Calculated properties

formula  symmetry  system  functional  computed Eg [eV]
Mg₂GeSi₂O₈ (001)  C2/m  15.2 Å film  HSE  4.24